First-principles data

At the r2SCAN level, AcScRuO6 (P312) shows a DOS at EF with SOC of 0.51 per eV per atom.
According to r2SCAN, TiTa3Co2 (Fmm2) has a DOS at EF with SOC of 0.84 per eV per atom and an E_coh (SOC) of 6.25 eV atom⁻¹.
According to r2SCAN, VRhPtZn (P4mm) has a DOS at EF with SOC of 0.38 per eV per atom and an E_coh (SOC) of 4.68 eV atom⁻¹.
At the r²SCAN+rVV10 level, Na3PtSb2 (Immm) shows a DOS at EF with SOC of 0.27 per eV per atom.